Calculated properties

Q: What does r2SCAN give for Ti3TlN [Pm-3m]?
A: The calculated energy gap including spin-orbit interaction is 0.00 eV.

Q: What does HSE06 give for a random alloy of Mg0.886Zn0.114Te [P63mc]?
A: The calculated energy gap including spin-orbit interaction is 2.91 eV and the calculated bandgap bowing coefficient b is 0.86 eV.

Task: estimate the HSE06 result for Ti2Ta4C3S3 [C2/c].
Answer: calculated energy gap including spin-orbit interaction 0.00 eV

Q: What does HSE06 give for TlY7Sc8O16(O2)8 [Cm]?
A: The calculated energy gap including spin-orbit interaction is 4.19 eV.

Task: estimate the HSE06 result for SrHf15O31 [P1].
Answer: calculated energy gap including spin-orbit interaction 4.80 eV

Task: estimate the r2SCAN result for Hf4CoRu3 [Pmmm].
Answer: calculated energy gap including spin-orbit interaction 0.00 eV

Q: What does HSE06 give for a random solid solution of Cu2Zn0.75Mg0.25SiSe4 [Pmn2_1]?
A: The calculated energy gap including spin-orbit interaction is 1.75 eV and the calculated bandgap bowing coefficient b is 0.11 eV.

Q: What does r2SCAN give for YV6Sn6 [P6/mmm]?
A: The calculated energy gap including spin-orbit interaction is 0.00 eV.